| formula | symmetry | method | result |
|---|---|---|---|
| MnCe2N2Cl2 | I4/mmm | PBEsol | volume of the conventional unit cell 224.4 Å³; number of atoms in the cell 14 |
| WC-type MoN | - | PBE | unit cell volume (2 atoms) 20.33 Å³ |
| BiSrO3 | C2/m | PBEsol | volume of the unit cell 310.9 Å³; number of atoms in the cell 20 |
| SbAsO4 | I41/amd | r2SCAN | volume of the unit cell (24 atoms) 326.2 Å³ |
| Ho2GeCl2 | P-3m1 | HSE06 | conventional cell volume 143.1 Å³; number of atoms in the cell 5; volume per atom 28.61 Å³ |
| TiNbAl4 | Amm2 | PBE | cell volume 193.0 Å³; number of formula units Z 2 |
| NbKSBr4 | C2 | HSE06+D3 | unit cell volume (14 atoms) 404.9 Å³ |
| MnCsSb | P4/nmm | PBEsol | unit cell volume 189.6 Å³; number of atoms in the cell 6 |